DFT results

formula  symmetry  functional  remark  result
NiAs-type VP  P63/mmc  DFT-r2SCAN  -  unit cell volume 55.96 Å³; number of atoms in the cell 4
NiCo<sub>2</sub>Ta  I-4m2, no. 119  DFT-HSE06  -  unit-cell volume 101.0 Å³; number of formula units Z 2; volume per atom 12.63 Å³
Co<sub>3</sub>Fe<sub>2</sub>Mn<sub>3</sub>  Pmm2, no. 25  DFT-PBEsol  doubtful  cell volume (Z = 1) 80.37 Å³
MoCoNi<sub>2</sub>O<sub>6</sub>  Cmmm, no. 65  r2SCAN+U  -  volume of the unit cell (20 atoms) 241.2 Å³; volume per atom 12.06 Å³
Ca2AlO4  I4/mmm  DFT-PBEsol  -  conventional cell volume 159.4 Å³; number of formula units Z 2
NaGaO2  I-42d  DFT-PBEsol  -  volume of the unit cell (16 atoms) 206.9 Å³
ZnIr<sub>2</sub>LaCa  Imm2, no. 44  DFT-r2SCAN  -  cell volume V 210.8 Å³; number of atoms in the cell 10
InBiO<sub>2</sub>  Pnma, no. 62  r2SCAN+rVV10  -  volume of the unit cell (16 atoms) 265.9 Å³; volume per atom 16.62 Å³
Mg<sub>4</sub>CdS<sub>2</sub>Se<sub>3</sub>  Imm2, no. 44  DFT-r2SCAN  -  unit-cell volume (20 atoms) 506.0 Å³; volume per atom 25.30 Å³
Ca2IrZn  Amm2  DFT-r2SCAN  -  cell volume (8 atoms) 190.4 Å³
SnGeSe<sub>2</sub>  P4mm, no. 99  r2SCAN+rVV10  -  unit cell volume (4 atoms) 104.1 Å³
K4ZnFe2GeS8  P2  DFT-r2SCAN  -  volume of the conventional unit cell 415.0 Å³; number of formula units Z 1
VTaSnS<sub>6</sub>  P-31m, no. 162  rev-vdW-DF2  not the ground state  unit cell volume 368.8 Å³; number of formula units Z 2
NiNaKF<sub>5</sub>  C2/m, no. 12  PBE+U  -  unit-cell volume (Z = 4) 449.3 Å³
CoSr<sub>2</sub>N<sub>2</sub>O<sub>8</sub>  C2/m, no. 12  DFT-PBEsol  doubtful  unit cell volume 326.2 Å³; number of atoms in the cell 26
CrN2  P63/mmc  DFT (LDA)  -  volume of the conventional unit cell (Z = 2) 44.88 Å³; volume per atom 7.481 Å³